{"compound": "Sc8RuCu2", "space_group": "C2/m", "method": "r2SCAN meta-GGA", "lightness in the CIE L*a*b* color space": 76, "CIELAB red-green coordinate a*": 2, "colour coordinate b*": 2, "CIELAB chroma C*": 2}
{"compound": "Au9Cu2Ca3", "space_group": "Immm, No. 71", "method": "r2SCAN meta-GGA", "lightness in the CIE L*a*b* color space": 80, "CIELAB red-green coordinate a*": 1, "colour coordinate b*": 5, "CIELAB chroma C*": 5}
{"compound": "Sc2Mg2AuCd3", "space_group": "P-4m2", "method": "r2SCAN meta-GGA", "lightness in the CIE L*a*b* color space": 70, "CIELAB red-green coordinate a*": 10, "colour coordinate b*": -5, "CIELAB chroma C*": 11}
{"compound": "Pt4TiLi3", "space_group": "I4/mmm, No. 139", "method": "r2SCAN meta-GGA", "lightness in the CIE L*a*b* color space": 83, "CIELAB red-green coordinate a*": 4, "colour coordinate b*": 4, "CIELAB chroma C*": 6}
{"compound": "GaPdY2", "space_group": "Amm2, No. 38", "method": "r2SCAN meta-GGA", "lightness in the CIE L*a*b* color space": 79, "CIELAB red-green coordinate a*": -4, "colour coordinate b*": 12, "CIELAB chroma C*": 13}
{"compound": "PtIrZr2", "space_group": "Pmc2_1, No. 26", "method": "r2SCAN meta-GGA", "lightness in the CIE L*a*b* color space": 76, "CIELAB red-green coordinate a*": -1, "colour coordinate b*": -2, "CIELAB chroma C*": 2}
{"compound": "CuPrSb2", "space_group": "P4/nmm, No. 129", "method": "r2SCAN meta-GGA", "lightness in the CIE L*a*b* color space": 74, "CIELAB red-green coordinate a*": 2, "colour coordinate b*": 1, "CIELAB chroma C*": 2}
{"compound": "Sn2InPt9", "space_group": "P4/mmm, No. 123", "method": "r2SCAN meta-GGA", "lightness in the CIE L*a*b* color space": 85, "CIELAB red-green coordinate a*": -4, "colour coordinate b*": 5, "CIELAB chroma C*": 6}
{"compound": "PdCo2Ti3", "space_group": "P4/mmm, No. 123", "method": "r2SCAN meta-GGA", "lightness in the CIE L*a*b* color space": 73, "CIELAB red-green coordinate a*": 3, "colour coordinate b*": -5, "CIELAB chroma C*": 6}
{"compound": "GaInIrCa", "space_group": "Cmc2_1, No. 36", "method": "r2SCAN meta-GGA", "lightness in the CIE L*a*b* color space": 77, "CIELAB red-green coordinate a*": 5, "colour coordinate b*": 4, "CIELAB chroma C*": 6}
{"compound": "AlNiMg", "space_group": "Imma, No. 74", "method": "r2SCAN meta-GGA", "lightness in the CIE L*a*b* color space": 79, "CIELAB red-green coordinate a*": 2, "colour coordinate b*": 2, "CIELAB chroma C*": 3}
{"compound": "B2 CuTi", "space_group": "Pm-3m, No. 221", "method": "r2SCAN meta-GGA", "lightness in the CIE L*a*b* color space": 74, "CIELAB red-green coordinate a*": -3, "colour coordinate b*": 6, "CIELAB chroma C*": 7}